Calculated properties

Q: What does r²SCAN+U+rVV10 give for MnSnVO$_6$ in Pbcn?
A: The calculated electronic band gap is 0.64 eV.

Task: estimate the HSE06 result for cesium tetrafluoroaluminate (CsAlF$_4$) in P4/mmm.
Answer: calculated electronic band gap 9.47 eV